Ta₂Ni₃S₈ (tantalum nickel sulfide) [Pbam], chlorine dopant on a sulfur site (Cl_{S}), Wyckoff position 4h (0.08, 0.36, 0.5), at the chemical potential limit most favourable to the defect by r2SCAN with HSE06 band edges (remark: further charges may be stable) => ΔEf(q = +1) with the Fermi energy at the VBM -0.25 eV